Calculations on Ba4BiAsO (I4mm) with r²SCAN+rVV10 shifted to the HSE06 gap yield a long-wavelength index of refraction of 2.86, an electronic dielectric constant of 8.16, a refractive index at 589 nm of 3.47, an optical anisotropy Δn in the long-wavelength limit of 0.048, a birefringence (λ = 589 nm) of 0.402 and a direct-transition absorption onset at α = 1 × 10⁴ cm⁻¹ of 1.15 eV. With r²SCAN, we obtain for tetragonal Sc5RhAl4 (No. 123) an interband imaginary permittivity ε″ at 0.5 eV of 22, an interband imaginary permittivity ε″ at 0.75 eV of 16, an interband imaginary permittivity ε″ at 1 eV of 15, an interband imaginary permittivity ε″ at 1.25 eV of 22, an interband imaginary permittivity ε″ at 1.5 eV of 32 and an interband imaginary permittivity ε″ at 2 eV of 27.